Calculated properties

## Hf$_{5}$Te$_{4}$(110) on SrMoO$_{4}$(001)
r²SCAN+rVV10 with HSE06 band edges results
remark: this method failed a lab check: a barrier's change between two metals on one substrate
Schottky barrier Φ$_{n}$: 0.55 eV
Schottky barrier Φ$_{p}$: 4.63 eV

## YAu on a Si(001) substrate
r²SCAN with HSE06 band edges results
remark: this method failed its lab check
Schottky barrier Φ$_{n}$: 0.07 eV
Schottky barrier Φ$_{p}$: 1.05 eV

## Ag$_{3}$Sn(100) on BaTe$_{2}$(101)
r²SCAN+rVV10 with HSE06 band edges results
remark: this method failed a lab check: a barrier's change between two metals on one substrate
Schottky barrier Φ$_{n}$: 0.760 eV
Schottky barrier Φ$_{p}$: 0.319 eV

## ZrN on a Ge(111) substrate
r²SCAN with HSE06 band edges results
remark: this method failed a lab check: a barrier's change between two nitrides or other such compounds on Si or Ge
Schottky barrier Φ$_{n}$: 0.282 eV
Schottky barrier Φ$_{p}$: 0.371 eV

## TiSi$_{2}$(111) (Fddd) on monoclinic Ga$_{2}$O$_{3}$(100)
r²SCAN+rVV10 with HSE06 band edges results
remark: this method failed a lab check: a barrier's change between two metals on one substrate
Schottky barrier Φ$_{n}$: 0.206 eV
Schottky barrier Φ$_{p}$: 3.96 eV

## Hf$_{2}$Cu on a N-terminated diamond(110) substrate
r²SCAN with HSE06 band edges results
remark: this method failed its lab check
Schottky barrier Φ$_{n}$: 2.47 eV
Schottky barrier Φ$_{p}$: 2.83 eV

## Ni$_{3}$C(01-12) on AlF$_{3}$(11-20)
r²SCAN+rVV10 with HSE06 band edges results
remark: this method failed a lab check: a barrier's change between two metals on one substrate
Schottky barrier Φ$_{n}$: 2.79 eV
Schottky barrier Φ$_{p}$: 7.96 eV

## Sc$_{3}$Si$_{5}$ on an AlGaAs$_{2}$(110) substrate
r²SCAN with HSE06 band edges results
remark: this method failed a lab check: a barrier's change between two contacts on one III–V crystal; this method failed a lab check: a barrier's change between two nitrides or other such compounds on Si or Ge
Schottky barrier Φ$_{n}$: 0.77 eV
Schottky barrier Φ$_{p}$: 0.97 eV

## Ge$_{0.9}$Be$_{0.1}$O$_{1.9}$/4H-SiC gate stack
r²SCAN with hybrid band edges results
remark: a learned potential made the glass; this method failed a lab check: barrier for electrons
band offset CBM(insulator) − CBM(semiconductor): 0.093 eV

## Fm-3m CoSi2(111) on I41/amd LuPO4(110)
r²SCAN+rVV10 with HSE06 band edges results
remark: this method failed a lab check: a barrier's change between two metals on one substrate
Schottky barrier Φ$_{n}$: 3.56 eV
Schottky barrier Φ$_{p}$: 4.73 eV

## Rh$_{2}$Si on a Ge(001) substrate
r²SCAN with HSE06 band edges results
Schottky barrier Φ$_{n}$: 0.62 eV
Schottky barrier Φ$_{p}$: 0.03 eV

## NiB(110) on monoclinic HfO$_{2}$(111)
r²SCAN+rVV10 with HSE06 band edges results
remark: this method failed a lab check: a barrier's change between two metals on one substrate
Schottky barrier Φ$_{n}$: 1.79 eV
Schottky barrier Φ$_{p}$: 3.87 eV

## RuO$_{2}$(100) on ZnF$_{2}$(100), coincidence cell 4
r²SCAN+rVV10 with HSE06 band edges results
remark: this method failed a lab check: a barrier's change between two metals on one substrate
Schottky barrier Φ$_{n}$: 2.45 eV
Schottky barrier Φ$_{p}$: 3.70 eV

## PtTe$_{2}$(0001) on GeS$_{2}$(001)
r²SCAN+rVV10 with HSE06 band edges results
remark: this method failed a lab check: a barrier's change between two metals on one substrate
Schottky barrier Φ$_{n}$: 0.826 eV
Schottky barrier Φ$_{p}$: 2.63 eV

## TiN on BeTe(001)
r²SCAN with HSE06 band edges results
remark: this method failed a lab check: a barrier's change between two contacts on one III–V crystal; this method failed a lab check: a barrier's change between two nitrides or other such compounds on Si or Ge
Schottky barrier Φ$_{n}$: 1.99 eV
Schottky barrier Φ$_{p}$: 0.42 eV

## Lu$_{3}$Si$_{5}$ on a Si(001) substrate, with interfacial Sr
r²SCAN with HSE06 band edges results
remark: this method failed its lab check
Schottky barrier Φ$_{n}$: 0.03 eV
Schottky barrier Φ$_{p}$: 1.08 eV

## VNi$_{3}$ on a CdTe(110) substrate
r²SCAN with HSE06 band edges results
remark: this method failed its lab check
Schottky barrier Φ$_{n}$: -0.06 eV
Schottky barrier Φ$_{p}$: 1.30 eV

## TiO$_{2}$(101) (rutile structure) covered by Rh(001)
r²SCAN+rVV10 with HSE06 band edges results
Schottky barrier Φ$_{n}$: 1.02 eV
experiment: Rh on TiO2 (rutile): Schottky barrier for electrons 0 eV (n-type, in hydrogen atmosphere)

## Ga$_{2}$O$_{3}$(010) (β-gallia structure) covered by Ni(001)
r²SCAN+rVV10 with HSE06 band edges results
Schottky barrier Φ$_{n}$: 1.11 eV
experiment: Ni on Ga2O3 (β): Schottky barrier for electrons 1.3 eV (Si-doped layer, ideality factor 1.07, J-V)

## Sc$_{3}$In on a 6H-SiC(000-1) substrate
r²SCAN with HSE06 band edges results
remark: this method failed its lab check
Schottky barrier Φ$_{n}$: 0.79 eV
Schottky barrier Φ$_{p}$: 2.12 eV

## ZrAl$_{3}$ on a CdSe(000-1) substrate
r²SCAN with HSE06 band edges results
remark: this method failed its lab check
Schottky barrier Φ$_{n}$: 0.15 eV
Schottky barrier Φ$_{p}$: 1.26 eV

## Ti(10-10) on PbZrO$_{3}$(011)
r²SCAN+rVV10 with HSE06 band edges results
remark: this method failed a lab check: a barrier's change between two metals on one substrate
Schottky barrier Φ$_{n}$: 0.75 eV
Schottky barrier Φ$_{p}$: 2.79 eV

## YF$_{3}$(010) (β-YF3 structure) covered by Ru(0001)
r²SCAN+rVV10 with HSE06 band edges results
Schottky barrier Φ$_{n}$: 4.05 eV

## In(101) on CuFeO$_{2}$(01-12)
r²SCAN+rVV10 with HSE06 band edges results
remark: this method failed a lab check: a barrier's change between two metals on one substrate
Schottky barrier Φ$_{n}$: 0.704 eV
Schottky barrier Φ$_{p}$: 1.01 eV

## V$_{3}$Pt on an InP(110) substrate
r²SCAN with HSE06 band edges results
remark: this method failed its lab check
Schottky barrier Φ$_{n}$: 0.29 eV
Schottky barrier Φ$_{p}$: 1.04 eV

## Ni$_{3}$B on a Ge(110) substrate
r²SCAN with HSE06 band edges results
remark: this method failed its lab check
Schottky barrier Φ$_{n}$: 0.58 eV
Schottky barrier Φ$_{p}$: 0.07 eV

## HfC(100) on NaTmS$_{2}$(0001)
r²SCAN+rVV10 with HSE06 band edges results
remark: this method failed a lab check: a barrier's change between two metals on one substrate; 4f levels left out
Schottky barrier Φ$_{n}$: 2.53 eV
Schottky barrier Φ$_{p}$: 0.64 eV

## Ni(100) on SiS$_{2}$(010)
r²SCAN+rVV10 with HSE06 band edges results
remark: this method failed a lab check: a barrier's change between two metals on one substrate
Schottky barrier Φ$_{n}$: 2.43 eV
Schottky barrier Φ$_{p}$: 1.44 eV

## P4/mmm MnPt(001) on I-42d AgAlS2(101)
r²SCAN+rVV10 with HSE06 band edges results
remark: this method failed a lab check: a barrier's change between two metals on one substrate
Schottky barrier Φ$_{n}$: 0.83 eV
Schottky barrier Φ$_{p}$: 2.36 eV

## TiN(100) on BeO(10-10)
r²SCAN+rVV10 with HSE06 band edges results
remark: this method failed a lab check: a barrier's change between two metals on one substrate
Schottky barrier Φ$_{n}$: 4.41 eV
Schottky barrier Φ$_{p}$: 5.19 eV

## amorphous Si0.7Hf0.3O2 on GaN
r²SCAN with hybrid band edges results
remark: a learned potential made the glass; this method failed a lab check: barrier for electrons
band offset CBM(insulator) − CBM(semiconductor): 3.221 eV

## monolayer h-BN supported on NiTe$_{2}$
r²SCAN+rVV10 with HSE06 band edges results
Schottky barrier Φ$_{n}$: 3.36 eV
Schottky barrier Φ$_{p}$: 2.261 eV